crystal	method	remark	κ_AF(300 K) [W m⁻¹ K⁻¹]	thermal diffusivity D at T = 300 K [mm²/s]
a-SiO₂-La₂O₃-ZrO₂ (35.5 mol% ZrO₂ and 18.3 mol% La₂O₃, balance SiO₂)	r²SCAN+rVV10	a learned potential made the glass; this method failed its lab check; its conductivities tend to be low	0.681	0.323
a-Al₂O₃-Na₂O (29 mol% Na₂O, balance Al₂O₃)	r²SCAN+rVV10	a learned potential made the glass; this method failed its lab check; its conductivities tend to be low	1.14	0.495
amorphous Sb50Se50	r²SCAN+rVV10	a learned potential made the glass; this method failed its lab check; its conductivities tend to be low	0.170	0.130
amorphous Ge32Se44S24	r²SCAN+rVV10	a learned potential made the glass; this method failed its lab check; its conductivities tend to be low	0.159	0.123
a-Zr₀.₆₄Y₀.₃₆O₀.₇₃N₀.₇₃	r²SCAN+rVV10	a learned potential made the glass; this method failed its lab check; its conductivities tend to be low	0.928	0.411
a-C₆₁B₂₄N₁₅ (3.048 g/cm3)	r²SCAN+rVV10	a learned potential made the glass; the glass is under strong stress; this method failed its lab check; its conductivities tend to be low	2.11	0.953
a-B₀.₁₁C₀.₅₆H₀.₃₃ (2.242 g/cm3)	r²SCAN+rVV10	a learned potential made the glass; the glass is under strong stress; this method failed its lab check; its conductivities tend to be low	1.48	0.714
amorphous Si67C33 at 2.352 g/cm³	r²SCAN+rVV10	a learned potential made the glass; this method failed its lab check; its conductivities tend to be low	0.764	0.431
a-Sb₄₀Se₃₄Te₂₆	r²SCAN+rVV10	a learned potential made the glass; this method failed its lab check; its conductivities tend to be low	0.176	0.143
a-Hf₀.₆₅Al₀.₃₅O₀.₇₃N₀.₇₃	r²SCAN+rVV10	a learned potential made the glass; this method failed its lab check; its conductivities tend to be low	0.788	0.321
a-Si₀.₄₆C₀.₄₆H₀.₀₈ (2.660 g/cm3)	r²SCAN+rVV10	a learned potential made the glass; this method failed its lab check; its conductivities tend to be low	1.33	0.646
a-SnO₂-HfO₂-Al₂O₃ (25.7 mol% HfO₂ and 11.7 mol% Al₂O₃, balance SnO₂)	r²SCAN+rVV10	a learned potential made the glass; this method failed its lab check; its conductivities tend to be low	0.800	0.325
amorphous ZrO₂/ZnO/In₂O₃-doped SnO₂ (11.5 mol% ZrO₂, 5.2 mol% ZnO and 4.7 mol% In₂O₃)	r²SCAN+rVV10	a learned potential made the glass; this method failed its lab check; its conductivities tend to be low	0.833	0.340